Calculated properties

Crystal	Space group	Case	Method	Remark	Result
BaLaAgSeS2	Cmcm, orthorhombic	-	r2SCAN+rVV10	without LO-TO splitting	top zone-centre optical mode 253 cm^-1
Pb2(BO3)Br	P321	Pm on Pb's site	r2SCAN with HSE06 band edges	-	ZPL for capture of a valence-band hole (initial charge state 0) 3.59 eV; lattice reorganization energy λ (h⁺ capture, initial q = 0) 1.47 eV; mean phonon energy ħω for hole capture at q = 0 27 meV; lower bound to the Huang-Rhys S factor for hole capture at a centre in charge state 0 54.2; classical barrier for nonradiative hole capture in charge state 0 0.77 eV; luminescence peak if a centre of charge 0 captures a hole radiatively 2.12 eV
Ti2CrIr	Fm-3m, cubic	-	r²SCAN	-	μ_0M_s 0.17 T; P(EF) -77 %
Be2Cl3I	Cm, monoclinic	-	rVV10	-	ΔHf -1.40 eV atom⁻¹
YCu4	I4/mmm, tetragonal	-	r²SCAN	-	reflectance dip wavelength 470 nm; reflectance R(λ_dip) 42 %
CaAg5	F-43m	-	GGA-PBEsol	-	bulk modulus B0 85 GPa
PdGa8	I4/mmm, tetragonal	-	r²SCAN	-	volume-normalized absorption cross section of a small nanosphere in water (400–700 nm) 4.4 μm²/μm³; volume-normalized absorption cross section of a small nanosphere in water (700–1350 nm) 0.98 μm²/μm³
Ca2YO3	P-3m1, trigonal	-	r²SCAN	-	calculated band gap 0.00 eV
Rh3Ga5(001) surface	P-1, triclinic	Ga termination above Rh	r²SCAN	-	vacuum work function 4.37 eV
ZnMnAsO6	P-31c, trigonal	-	r2SCAN+U	-	mean atoms-in-molecules (AIM) basin volume for Zn 8.8 Å³; mean atoms-in-molecules (AIM) basin volume for Mn 6.5 Å³; mean atoms-in-molecules (AIM) basin volume for As 5.7 Å³; mean atoms-in-molecules (AIM) basin volume for O 11.3 Å³
KYH4	R-3m, rhombohedral	-	r²SCAN	-	crystal density 2.33 g/cc; energy relative to competing phases 106 meV per atom; atomisation energy per atom 2.86 eV atom⁻¹
CaMg2CdO4	Cmmm, orthorhombic	(001)-plane biaxial strain: +3%	r²SCAN	doubtful: two programs disagree under PBEsol	min. optical phonon freq. at Γ (imag. as negative) -116.4 cm^-1
La2CoSnO6	P2_1/c, monoclinic	-	r2SCAN+U+rVV10	-	volume 13.0 A^3/atom
Cs3RbTl2Cl10	Pmm2, orthorhombic	-	GGA-PBEsol	-	average electron effective mass 0.59 m_e
Tl2Cr2GeSe6	C2/m, monoclinic	-	r2SCAN+rVV10 shifted to the HSE06 gap	-	principal refractive index at 589 nm (axis inclined 26° to c) 3.77; refractive index at 589 nm for light polarized at 11° to a 4.07; refractive index at 589 nm for light polarized along b 4.02
Zn2SnGeP4	I-4, tetragonal	-	r2SCAN + SOC	-	SOC-induced split-off energy of the valence band 0.077 eV; spin splitting ΔEVB 0.00 meV; SOC-induced conduction-band spin splitting 0.00 meV
KNaPo	P4/nmm, tetragonal	-	Hartree-Fock	-	calculated lowest direct bandgap 7.042 eV
Y2CTe	R-3m, rhombohedral	temperature: 300	r²SCAN	-	four-phonon scattering fraction for heat-carrying modes at 300 K from the Boltzmann transport equation with r2SCAN 7.4 %; Λ50 at 300 K (phonon BTE, r2SCAN) 16.3 nm
Ba2Ag2SbP	P-6m2, hexagonal	T/K = 600	r2SCAN+rVV10	These force constants put the top of the spectrum at 240 cm⁻¹, where frozen waves give 228, so the fit is doubtful	phonon frequency at which cumulative κ_lat reaches 50% of the total 44 cm^-1; phonon frequency at which cumulative κ_lat reaches 90% of the total 95 cm^-1
Ti2Fe2Rh2InAl	P-4m2	-	r²SCAN	-	In 5s PDOS per atom integrated over occupied states 1.2; mean energy of the filled indium 5s states measured from the Fermi level -6.80 eV; In 5p PDOS per atom integrated over occupied states 2.7; mean energy of the filled indium 5p states measured from the Fermi level -3.20 eV; Al 3p PDOS per atom integrated over occupied states 2.5; mean energy of the filled aluminum 3p states measured from the Fermi level -3.30 eV
CuCNH2S2	P2_12_12_1, orthorhombic	-	r²SCAN	-	nitrogen electric field gradient (Vzz) -5.89 ×10²¹ V/m²; quadrupole asymmetry parameter for nitrogen 0.35; modulus of the nitrogen nuclear quadrupole coupling e²Qq/h 2.91 MHz; highest NQR transition frequency for N 2.44 MHz
VCrMnAl	F-43m	-	r²SCAN	-	Re(ε) at 633 nm 6.3; dielectric loss factor ε″ at 633 nm wavelength 19
MoZn13	C2/m, monoclinic	-	r²SCAN	-	molybdenum electric field gradient (Vzz) -5.71 ×10²¹ V/m²; quadrupole asymmetry parameter for molybdenum 0.56; modulus of the molybdenum nuclear quadrupole coupling e²Qq/h 3.04 MHz; highest NQR transition frequency for Mo 0.864 MHz
Ti2W3O12	Pbcn	-	r²SCAN	-	ΔHf -2.56 eV atom⁻¹